Compound; Symmetry; Case; Functional; Remark; Result; measured
BaPb(BO₃)₂; #148; -; DFT-HSE06; -; "calculated direct gap E_g^dir 4.23 eV; theoretical density 5.63 g/cm³; energy relative to the most stable decomposition products -4 meV per atom"; -
ScTi₄N₅; #87; -; DFT-r2SCAN; -; volume per atom 9.8 Å3/atom; -
magnesium orthosilicate; #164; point defect Zn_Si, 1/6 substitution; r²SCAN0; -; "calculated widest DOS gap near the Fermi level E_F 4.166 eV; calculated gap between the highest occupied and lowest unoccupied levels 3.463 eV; total spin moment per cell 2 Bohr magnetons; highest spin magnetic moment among all atomic sites 0.531 Bohr magnetons"; undoped Mg2SiO4 (forsterite, Pnma): band gap 8.7 eV (300 K, normal-incidence specular reflectance)
2H delafossite CuYO2; -; manganese substitutional on yttrium, 1 in 8; DFT-PBEsol; -; "cell length a 3.458 Å; c 11.25 Å; ⟨d⟩ from the doped site to its 6 NNs 2.095 Å; volume change per atom -3.246 %"; -
dolomite-type MgSn(BO₃)₂; -; -; DFT-HSE06; -; "ε_inf 3.10; index of refraction (n) 1.76; n_max − n_min 0.117; electronic zero-frequency reflectivity R(0) 0.076; electronic contribution to the polarizability 9.41 Å³ per formula unit"; -
MoTeCl₃O₂F₃; #8; -; DFT-HSE06; -; calculated band gap E_g 4.25 eV; -
Ba₆PtTi₅O₁₈; #156; -; DFT-r2SCAN; -; "Pugh's ratio B/G 1.78; P-wave velocity V_P 5.97 km s⁻¹; shear-wave speed c_s 3.38 km s⁻¹; Debye sound velocity v_D 3.76 km s⁻¹; T_D 472 K; minimum lattice thermal conductivity 1.3 W/m-K"; -
digallium pentatelluride; #36; atomically thin sheet, 1-layer; rVV10; -; ΔE_f -0.09 eV/atom; -
3C-SiC(001) covered by yttrium arsenide; -; -; DFT-r2SCAN; -; areal energy density of the interface 2.20 J/m²; -
GdAuTe₂; #113; -; r²SCAN+rVV10; -; volume per atom 28.7 Å3/atom; -
MgZrIrNi; #216; -; optB86b-vdW; -; ΔE_f -0.58 eV/atom; -
NbNiRh₂; #123; -; DFT-r2SCAN; -; "saturation magnetization 0.14 T; Fermi-level spin polarization -57 %"; -
hafnium oxide; #61; holes in the valence band; r²SCAN + spin-orbit coupling; -; "thermopower S with 1e+18 carriers/cm³ at 300 K 699 μV/K; thermopower S with 1e+19 carriers/cm³ at 300 K 501 μV/K; thermopower S with 1e+20 carriers/cm³ at 300 K 303 μV/K; thermopower S with 1e+21 carriers/cm³ at 300 K 106 μV/K"; -
MgCuAl; Amm2; -; DFT-r2SCAN; -; D(E_F) 0.25 per eV per atom; -
hexagonal BaAl2O4; P63; interstitial Al; r²SCAN with HSE06 band edges; further charges may be stable; "number of unpaired electrons in the +3 charge state 0.00; number of unpaired electrons in the +1 charge state 0.00; number of unpaired electrons in the 0 charge state 1"; -
chalcopyrite silver indium sulfide (101) surface; #122; S-terminated, with In beneath, from the bulk band edges; DFT-r2SCAN; -; surface EA 5.15 eV; -
Sr₆CaHf(BO₃)₆; #148; -; DFT-r2SCAN; -; "wavenumber ν̃ of the most intense IR line 1162 cm⁻¹; maximum IR mode intensity 7012 km/mol; total IR intensity 24871 km/mol; maximum polar-mode LO frequency ω_LO 1379 cm⁻¹"; -
LaAuTe₂; #57; -; r²SCAN and r²SCAN+rVV10; -; "ε_inf 12.8; ionic contribution to the dielectric constant 8.17; index of refraction (n) 3.58; n_max − n_min 0.344; electronic zero-frequency reflectivity R(0) 0.317; electronic contribution to the polarizability 22.2 Å³ per formula unit"; -
SrSc₂Pd₃; #123; -; DFT-r2SCAN; -; volume per atom 20.2 Å3/atom; -
Mn2RhSe4; Cm; -; DFT-r2SCAN; -; maximum spin moment within an atomic sphere 4.13 Bohr magnetons; -
thallium hexafluorosilicate (111) surface; #225; -; r²SCAN+rVV10; -; surface energy σ 0.20 J/m²; -
Na3Ag3W2O6F6; R-3; S on F's site, in equilibrium with the phases into which the crystal would decompose; r²SCAN with HSE06 band edges; further charges may be stable; "defect formation energy at the valence band maximum (q = 0) 6.36 eV; defect formation energy at the valence band maximum (q = -1) 8.06 eV"; -
CsRbHfCl6; P-31c; -; r²SCAN+rVV10; -; "V_zz at the Cl nucleus 6.53 ×10²¹ V/m²; (V_xx − V_yy)/V_zz at the Cl site 0.11; size of the Cl NMR quadrupolar coupling C_Q 12.9 MHz; highest Cl NQR frequency 6.46 MHz"; -
Al₄S₄TeSe; #44; -; r²SCAN+D4; -; "orientationally averaged electronic relative permittivity ε_r,∞ 4.759; orientationally averaged refractive index in the long-wavelength limit 2.182"; -
Ca₂Pt₄Sn₃Sb; #115; -; DFT-r2SCAN; -; worst-axis ρ_0λ 81.6 ×10⁻¹⁶ Ω m²; -
La₃Mg₄Pt₄; #71; -; DFT-r2SCAN; -; calculated band gap E_g 0.00 eV; -
Ca₇Ge₆; #62; -; DFT-r2SCAN; -; magnetic moment 0.04 μB per atom; -
Rb₂KAgF₆; #87; -; DFT-HSE06; -; calculated direct gap E_g^dir 3.08 eV; -
Hg₃UBr₆; #58; -; r²SCAN+rVV10; -; magnitude of the U spin magnetic moment with spin-orbit coupling 1.10 Bohr magnetons; -
K₄NpPu₃O₁₂; #12; -; DFT-r2SCAN; -; magnetic moment 0.45 μB per atom; -
LiLaNp₂O₈; #65; -; r²SCAN+U; -; "average Bader volume of Li 3.7 Å³; average Bader volume of La 18.6 Å³; average Bader volume of Np 14.8 Å³; average Bader volume of O 15.6 Å³"; -
barium aluminosilicate (10-11) surface; #147; AlO-terminated, with O beneath, from the bulk band edges; DFT-HSE06; -; surface EA 1.95 eV; -